First-principles data

crystal, space group, case, method, remark, result, lab value
magnesium zinc oxide Mg2ZnO3, "Cmc21, no. 36", -, G0W0 from r2SCAN, -, calculated E_g (G0W0) 5.35 eV, -
potassium sodium telluride KNaTe, "Pnma, no. 62", K vacancy (V_K), r2SCAN+rVV10 with HSE06 band edges, further charges may be stable, emission FWHM at 300 K for electron capture in charge state 0 0.37 eV, -
Fm-3m PbSe(110) on Pnma LaLuO3(001), -, -, r2SCAN+rVV10, -, work of separation W_sep 1.12 J/m²; minimum interfacial distance 2.28 Å; interface dipole Δ 0.574 eV, -
sodium tungsten oxide Na4WO5, "P-1, no. 2", -, r2SCAN, -, E_f -2.18 eV/atom, -
Sr-La-Zn compound SrLa2Zn6, "P6/mmm, no. 191", -, r2SCAN, -, shortest Zn–Zn distance 2.64 Å; shortest La–Zn bond length 3.27 Å; shortest Sr–Zn bond length 3.27 Å, -
L12 VRh3 (100)/rock-salt NdS (100) stack, -, -, r2SCAN+rVV10, -, work of separation W_sep 2.32 J/m²; minimum interfacial distance 2.31 Å; contact potential V_c 2.27 eV, -
AgNCO, "R-3, no. 148", "Co on the Ag site (Co_Ag), 1-in-6 replacement", r2SCAN+rVV10, -, total spin moment per cell 2 Bohr magnetons; largest on-site spin moment 1.845 Bohr magnetons, -
calcium ytterbium antimonide Ca2YbSb2, "P-3m1, no. 164", -, r2SCAN+rVV10, -, mean Bader atomic volume of calcium 16.3 Å3; mean Bader atomic volume of ytterbium 20.4 Å3; mean Bader atomic volume of antimony 55.1 Å3, -
BaAsSe3, "P21/c, no. 14", -, r2SCAN+rVV10, -, mean Bader atomic volume of barium 27.6 Å3; mean Bader atomic volume of arsenic 18.1 Å3; mean Bader atomic volume of selenium 34.9 Å3, -
Sr2MgSbO6, "R-3, no. 148", -, r2SCAN, -, Curie temp. 125 K; T_MFA 177 K; Curie–Weiss temperature 177 K; spin-wave bandwidth 782 meV, -
Fd-3m LuRh2(111) on I4/mmm MoSi2(110), -, -, r2SCAN+rVV10, -, work of separation W_sep 4.30 J/m²; minimum interfacial distance 2.43 Å; contact potential V_c 1.07 eV, -
SrCa3Zn2, P4mm, -, PBEsol, -, electronic density of states near the Fermi level (within about 0.2 eV) 0.779 states/eV per atom; arithmetic mean of the Voigt and Reuss shear moduli 16.02 GPa; isotropic Young's modulus in the Voigt–Reuss–Hill (VRH) scheme 39.52 GPa; elastic modulus C11 50.21 GPa; elastic modulus C12 10.07 GPa; elastic modulus C13 16.88 GPa, -
Mg2Rh5GeP2, "P4/mbm, no. 127", -, r2SCAN, -, Rh 4d PDOS per atom integrated over occupied states 8.4; centre of gravity of the occupied Rh 4d states with respect to the Fermi energy -3.29 eV; Ge 4s PDOS per atom integrated over occupied states 1.4; centre of gravity of the occupied Ge 4s states with respect to the Fermi energy -9.74 eV; Ge 4p PDOS per atom integrated over occupied states 2.9; centre of gravity of the occupied Ge 4p states with respect to the Fermi energy -4.07 eV, -
K3MgCoBiO6, C2, -, PBEsol+SOC, -, largest on-site spin moment 2.579 Bohr magnetons; maximum absolute local orbital moment 0.257 Bohr magnetons, -
tantalum tungsten oxide Ta12WO33, "C2, no. 5", electrons in the conduction band, HSE06 with spin–orbit coupling, -, "S (900 K, doping 1e+18 cm⁻³) -612 μV K⁻¹; S (900 K, doping 1e+19 cm⁻³) -414 μV K⁻¹; S (900 K, doping 1e+20 cm⁻³) -222 μV K⁻¹; S (900 K, doping 1e+21 cm⁻³) -74 μV K⁻¹", -
YCuTe2, P3m1, "Cu vacancy, in the growth that favours it most", r2SCAN+rVV10 with HSE06 band edges, -, E_form at the VBM (q = 0) 0.18 eV; E_form at the VBM (q = -1) 0.20 eV, -
La-Rh-Ir compound La6RhIr2, "C2/c, no. 15", -, r2SCAN, -, La 5d partial density of states at the Fermi level per eV per La atom 0.79; La 4f partial density of states at the Fermi level per eV per La atom 0.075; Rh 4d partial density of states at the Fermi level per eV per Rh atom 0.12; Ir 5d partial density of states at the Fermi level per eV per Ir atom 0.11, -
TlSbO2, "Cc, no. 9", -, r2SCAN+rVV10, -, calculated density 7.45 g/cm^3; energy above the convex hull of competing phases 33 meV atom⁻¹; cohesive energy 3.90 eV/atom, -
half-Heusler yttrium platinum bismuth, -, -, r2SCAN+rVV10, -, visible light transmission (VLT) at 10 nm film thickness 20 %; −Re(ε)/Im(ε) at a wavelength of 633 nm 0.00; R(633 nm) 49 %; polarization-dependent reflectance difference (633 nm) 0 points; mean interband contribution to Im ε between 800 and 2500 nm 10.9; mean absorption cross section per unit volume of a small sphere in water at wavelengths from 700 to 1350 nm 2.42 μm² per μm³, -
barium nickel rhodium phosphide BaNiRhP2, "I-4m2, no. 119", -, HSE06, -, frequency of the lowest Γ-point optical mode (negative values denote imaginary frequencies) 81.76 cm-1, -
beta-calcium tetraborate, -, "Be on the B site (Be_B), 4b lattice site, (x, y, z) = (0.25, 0.82, 0.02), growth limit where this defect forms most easily", r2SCAN with HSE06 band edges, further charges may be stable, defect formation enthalpy with the Fermi energy at midgap -0.99 eV, -
nabimusaite (KCa12Si4O18(SO4)2F), -, -, r2SCAN, -, elastic constant C11 181 GPa; elastic constant C12 75.0 GPa; elastic constant C13 50.6 GPa; elastic constant C33 135 GPa; elastic constant C44 44.7 GPa; elastic constant C14 -4.6 GPa, -
Mn-Ir compound Mn3Ir4, "I4/mmm, no. 139", -, MACE-MPA-0 (machine-learned potential), -, frequency of the lowest Γ-point optical mode (negative values denote imaginary frequencies) 58.57 cm-1, -
Sc3In2Te6, C2/m, -, r2SCAN+rVV10, -, incompressibility 36 GPa, -
yttrium magnesium chromium sulfide Y3Mg2CrS8, "R-3m, no. 166", -, r2SCAN with spin–orbit coupling, -, magnetocrystalline anisotropy coefficient 0.0096 MJ/m³; MAE 0.019 meV per magnetic atom, -
CuAgSb2Se4, Pmn21, -, B3LYP, -, calculated band-gap energy 1.61 eV, -
SrScAsH2, "Cmcm, no. 63", -, r2SCAN, -, density of states at the Fermi energy 0.005 per eV per atom, -
smirnite (Bi2O2(TeO3)), -, hole self-trapping, r2SCAN+rVV10, -, E_ST 0.29 eV; trap level above the valence band edge 0.93 eV; strain energy of the distorted lattice 0.64 eV; migration barrier 0.10 eV, -
hafnium titanate, "P-421m, no. 113", +0.5% (001) biaxial strain, PBEsol, -, direction-averaged optical dielectric constant 6.136; n_∞ (orientational average) 2.477; birefringence (n_e − n_o) 0.148, "HfTiO4 (orthorhombic, Pbcn): refractive index 2.08 (film, at 550 nm, as deposited, XPS Hf:Ti 0.48:0.52)"
LiYbNb2O6F, I-4m2, -, r2SCAN, -, "unscreened free-electron (Drude) plasma energy 1.70 eV; minimum principal-axis bare plasma energy ħω_p,min 0.01 eV; lowest volume plasmon energy E_p 1.05 eV; interband threshold energy E_ib 0.85 eV; width of the transparency window above the plasmon 3.28 eV; solar absorptance at zero transmittance 86 %", -
Ca4PCl5, "C2/m, no. 12", -, PET-OMat-S (machine-learned potential), -, E_f -2.27 eV/atom, -
BaRhAl4, Pmma, -, r2SCAN, -, shear modulus μ 39.6 GPa; tensile modulus 96.8 GPa; lateral contraction ratio ν 0.22; calculated density 4.46 g/cm^3; hydrostatic bulk modulus 55.7 GPa; universal anisotropy factor A_U 0.61, -